- Zn₂AuMg₃Y₃ (P6̄2m): DFT (r2SCAN) states at Fermi level with spin-orbit coupling 0.82 per eV per atom
- Au₄Ca₄Ba₃ (Immm): DFT (r2SCAN) states at Fermi level with spin-orbit coupling 0.79 per eV per atom
- Sn₃CoTe (P2₁): r²SCAN+rVV10 states at Fermi level with spin-orbit coupling 0.43 per eV per atom
- Ta5Mo4Ir (P4/mmm): DFT (r2SCAN) states at Fermi level with spin-orbit coupling 0.50 per eV per atom
- Zn₃Ir₂Sr (Cmcm): DFT (r2SCAN) states at Fermi level with spin-orbit coupling 0.47 per eV per atom
- ScPt2Ga (Cmcm): DFT (r2SCAN) states at Fermi level with spin-orbit coupling 0.48 per eV per atom
- CrIr₂Ge (I4/mmm): DFT (r2SCAN) states at Fermi level with spin-orbit coupling 0.30 per eV per atom
- W₂NbSe₂S₄ (R3m): r²SCAN+rVV10 states at Fermi level with spin-orbit coupling 0.34 per eV per atom
- Ti₂CSb (R3̄m): DFT (r2SCAN) states at Fermi level with spin-orbit coupling 0.76 per eV per atom
- EuPdSn (Pnma): DFT (r2SCAN) states at Fermi level with spin-orbit coupling 1.00 per eV per atom
- PtRhLa (P6̄m2): DFT (r2SCAN) states at Fermi level with spin-orbit coupling 0.14 per eV per atom, cohesive energy with spin-orbit coupling 5.65 eV/atom
- BiSnAg₆ (Pmm2): DFT (r2SCAN) states at Fermi level with spin-orbit coupling 0.22 per eV per atom
- Th₃YP₄ (Pm3̄m): DFT (r2SCAN) states at Fermi level with spin-orbit coupling 0.45 per eV per atom
- CoPd6Pt (C2/m): DFT (r2SCAN) states at Fermi level with spin-orbit coupling 1.12 per eV per atom
- Sn₂CuCoHf₂ (P3m1): DFT (r2SCAN) states at Fermi level with spin-orbit coupling 0.12 per eV per atom
- SnNiPoO (P4/nmm): r²SCAN+rVV10 states at Fermi level with spin-orbit coupling 0.42 per eV per atom
- RhLaTe (P3m1): DFT (r2SCAN) states at Fermi level with spin-orbit coupling 0.25 per eV per atom
- La5RhIr2 (Cmcm): DFT (r2SCAN) states at Fermi level with spin-orbit coupling 0.64 per eV per atom, cohesive energy with spin-orbit coupling 5.29 eV/atom
- ordered Ba₀.₅Sr₀.₅Pt₅ (Pmmm): DFT (r2SCAN) states at Fermi level with spin-orbit coupling 0.51 per eV per atom
- W₂Y₂Ge₂C (C2/m): DFT (r2SCAN) states at Fermi level with spin-orbit coupling 0.24 per eV per atom
- RhNi₄Ca₂Sb₃ (P4̄m2): DFT (r2SCAN) states at Fermi level with spin-orbit coupling 0.79 per eV per atom
- Sc₆Si₂SbSe₃ (C2/m): DFT (r2SCAN) states at Fermi level with spin-orbit coupling 0.22 per eV per atom
- Ga₃Au₄Ba₂Sb (P4̄m2): DFT (r2SCAN) states at Fermi level with spin-orbit coupling 0.55 per eV per atom
- GaRu₅Hf₂Si₂ (P4/mbm): DFT (r2SCAN) states at Fermi level with spin-orbit coupling 0.30 per eV per atom